First-principles data

RbPu2Cl5 (I4/mcm) was studied in r²SCAN+rVV10, where its E_above_hull equals 0.0 meV atom⁻¹, its cohesive energy (E_coh) equals 4.19 eV per atom, its DOS at the Fermi level equals 0.34 per eV per atom, its bare Sommerfeld coefficient equals 6.48 mJ/(mol K²), its mass density equals 5.91 g/cm3 and its ΔHf (incl. SOC) equals -2.280 eV per atom. BiCdSe2Br (Pnma) was studied in r²SCAN+rVV10, where its constant-volume heat capacity at 50 K equals 64.0 J/(mol K), its constant-volume heat capacity at 100 K equals 100.5 J/(mol K), its constant-volume heat capacity at 200 K equals 117.5 J/(mol K), its constant-volume heat capacity at 298 K equals 121.5 J/(mol K), its constant-volume heat capacity at 600 K equals 124.0 J/(mol K) and its constant-volume heat capacity at 1000 K equals 124.5 J/(mol K). Within r2SCAN, C14 WBe2 (P63/mmc) is found to have an E_above_hull of 0.0 meV atom⁻¹, a cohesive energy (E_coh) of 5.51 eV per atom, a DOS at the Fermi level of 0.31 per eV per atom, a bare Sommerfeld coefficient of 2.19 mJ/(mol K²), a mass density of 10.75 g/cm3 and a ΔHf (incl. SOC) of -0.315 eV per atom. Experimentally, it has a density of 10.744 g/cm³ (X-ray density). Zn2SeS (R3m) was studied in r2SCAN, where its constant-volume heat capacity at 50 K equals 28.0 J/(mol K), its constant-volume heat capacity at 100 K equals 58.8 J/(mol K), its constant-volume heat capacity at 200 K equals 84.8 J/(mol K), its constant-volume heat capacity at 298 K equals 92.4 J/(mol K), its constant-volume heat capacity at 600 K equals 98.0 J/(mol K) and its constant-volume heat capacity at 1000 K equals 99.2 J/(mol K). Within PBEsol+DMFT, the (100) CrRh3 surface (I4/mmm) (3.7 Å thick film) is found to have a Sommerfeld coefficient γ of 20.752 mJ/(mol K²). Sc6Ni2Zn (Immm) was studied in r2SCAN, where its E_above_hull equals 8 meV atom⁻¹, its cohesive energy (E_coh) equals 4.20 eV per atom, its DOS at the Fermi level equals 0.92 per eV per atom, its bare Sommerfeld coefficient equals 19.53 mJ/(mol K²) and its mass density equals 4.27 g/cm3. Within r²SCAN+U+rVV10, Ni3(PO4)2·8H2O (C2/m) is found to have an entropy of lattice vibrations at 50 K of 18 J/(mol K), an entropy of lattice vibrations at 100 K of 85 J/(mol K), an entropy of lattice vibrations at 200 K of 255 J/(mol K), an entropy of lattice vibrations at 298 K of 414 J/(mol K), an entropy of lattice vibrations at 600 K of 803 J/(mol K) and an entropy of lattice vibrations at 1000 K of 1162 J/(mol K). Au2AgGa (P21/c) was studied in r2SCAN, where its E_above_hull equals 55 meV atom⁻¹, its cohesive energy (E_coh) equals 3.23 eV per atom, its DOS at the Fermi level equals 0.28 per eV per atom, its bare Sommerfeld coefficient equals 2.64 mJ/(mol K²), its mass density equals 13.71 g/cm3 and its ΔHf (incl. SOC) equals -0.096 eV per atom. Within r2SCAN, ZrNiRu2B (P4/mmm) is found to have an E_above_hull of 25 meV atom⁻¹, a cohesive energy (E_coh) of 6.33 eV per atom, a DOS at the Fermi level of 0.25 per eV per atom, a bare Sommerfeld coefficient of 2.90 mJ/(mol K²) and a mass density of 9.16 g/cm3. Within PBEsol+DMFT, Co3Ag2Ni3 (P3m1) is found to have a Sommerfeld coefficient γ of 110.64 mJ/(mol K²). Within r²SCAN+rVV10, TaNi2Sb2 (Pnma) is found to have an E_above_hull of 92 meV atom⁻¹, a cohesive energy (E_coh) of 4.96 eV per atom, a DOS at the Fermi level of 0.50 per eV per atom, a bare Sommerfeld coefficient of 5.95 mJ/(mol K²), a mass density of 9.43 g/cm3 and a ΔHf (incl. SOC) of -0.208 eV per atom. Within r²SCAN+U, NiRuF6 (R-3) is found to have an entropy of lattice vibrations at 50 K of 11.2 J/(mol K), an entropy of lattice vibrations at 100 K of 44.8 J/(mol K), an entropy of lattice vibrations at 200 K of 117.6 J/(mol K), an entropy of lattice vibrations at 298 K of 177.6 J/(mol K), an entropy of lattice vibrations at 600 K of 301.6 J/(mol K) and an entropy of lattice vibrations at 1000 K of 400.0 J/(mol K). Within r2SCAN, La6Si2Sb (Immm) is found to have an E_above_hull of 51 meV atom⁻¹, a cohesive energy (E_coh) of 4.66 eV per atom, a DOS at the Fermi level of 0.74 per eV per atom, a bare Sommerfeld coefficient of 15.57 mJ/(mol K²), a mass density of 6.05 g/cm3 and a ΔHf (incl. SOC) of -0.718 eV per atom. TbB3O6 (C2/c) was studied in PBEsol, quasi-harmonic to first order, at constant pressure, with the electrons' part, if any, where its PBEsol specific heat at constant pressure at 300 K equals 145 J/(mol K). melt-quenched amorphous C0.54Si0.46 (ρ = 2.310 g/cm³) was studied in r²SCAN+rVV10 (remark: a learned potential made the glass), where its vibrational entropy (300 K) equals 1.36 k_B per atom and its vibrational zero-point energy equals 98.4 meV atom⁻¹. Within r2SCAN, Zr3Cu5Al6 (Pmmn) is found to have an E_above_hull of 50 meV atom⁻¹, a cohesive energy (E_coh) of 4.57 eV per atom, a DOS at the Fermi level of 0.54 per eV per atom, a bare Sommerfeld coefficient of 17.8 mJ/(mol K²) and a mass density of 5.76 g/cm3. Within PBEsol, Y3ScP4 (Pm-3m) is found to have a linear CTE α_avg (300 K) of 9.370 10⁻⁶/K, a Grüneisen constant γ at 300 K of 1.474, a Cp(300 K) of 183.04 J/(mol K) and an entropy (298.15 K) of 213.28 J/(mol K). Ba2PtSn (P21/m) was studied in r2SCAN, where its E_above_hull equals 54 meV atom⁻¹, its cohesive energy (E_coh) equals 4.07 eV per atom, its DOS at the Fermi level equals 0.10 per eV per atom, its bare Sommerfeld coefficient equals 0.88 mJ/(mol K²), its mass density equals 6.89 g/cm3 and its ΔHf (incl. SOC) equals -0.793 eV per atom. MgZr7H16 (Fm-3m) was studied in r2SCAN, where its E_above_hull equals 13 meV atom⁻¹, its cohesive energy (E_coh) equals 3.87 eV per atom, its DOS at the Fermi level equals 0.27 per eV per atom, its bare Sommerfeld coefficient equals 15.4 mJ/(mol K²) and its mass density equals 5.16 g/cm3. Within r2SCAN, TiFeGe (I4/mmm) is found to have an E_above_hull of 11 meV atom⁻¹, a cohesive energy (E_coh) of 4.91 eV per atom, a DOS at the Fermi level of 0.55 per eV per atom, a bare Sommerfeld coefficient of 3.87 mJ/(mol K²) and a mass density of 6.72 g/cm3. Within r2SCAN, Sc5TiAs6 (C2/m) is found to have an E_above_hull of 20 meV atom⁻¹, a cohesive energy (E_coh) of 4.99 eV per atom, a DOS at the Fermi level of 0.24 per eV per atom, a bare Sommerfeld coefficient of 6.8 mJ/(mol K²) and a mass density of 5.03 g/cm3. SmMgAu4Al5 (I-4m2) was studied in PET-OMat, by thermodynamic integration, where its uMLIP-predicted melting point equals 802 K, its melting enthalpy ΔHm from a foundation-model potential equals 136 kJ/mol and its solid-to-liquid volume change predicted by a foundation-model potential equals -1.2 %. Th2C2As (C2/c) was studied in r²SCAN, quasi-harmonic to first order, at constant pressure, with the electrons' part, if any, where its heat capacity at constant pressure at 300 K (r2SCAN) equals 105.0 J/(mol K). Within PBEsol+DMFT, NbIr7 (Fm-3m) is found to have a Sommerfeld coefficient γ of 14.976 mJ/(mol K²).